Formula; Space group; Theory; Electron occupation of the 2p subshell per nitrogen atom; Nitrogen 2p band centre (filled states only, valence band top at zero) [eV]; Electron occupation of the 2p subshell per fluorine atom; Fluorine 2p band centre (filled states only, valence band top at zero) [eV]
Sr3NF3; Pm-3m, cubic; r2SCAN; 4.9; -1.10; 5.8; -6.20